First-principles data

orthorhombic BaPd$_{3}$Sb (Imma) was studied in the Boltzmann equation for a metal (on r²SCAN's electron-phonon coupling, with PBEsol's spin-orbit correction), where its electronic mean free path ℓ at T = 300 K equals 10.1 nm, its phonon contribution to the electrical resistivity at 300 K at the r2SCAN level, with any spin-orbit coupling (SOC) correction included equals 37.97 uOhm cm, its ρ(300 K) for 8 nm × 8 nm wire (r2SCAN, SOC-corrected where applicable) equals 55.7 uOhm cm, its Drude relaxation time at 300 K (r2SCAN, with any spin-orbit correction) equals 18.4 fs, its resistivity along the most resistive direction divided by that along the least resistive (r²SCAN, any spin-orbit correction included) equals 1.57 and its ρ$_{ph}$(300 K) along the best-conducting direction (r2SCAN, SOC-corrected where applicable) equals 29.99 uOhm cm.
Within phonons alone in PBEsol, at 300 K, orthorhombic Ti$_{3}$ZnO (Cmcm) is found to have an electronic mean free path ℓ at T = 300 K of 2.9 nm.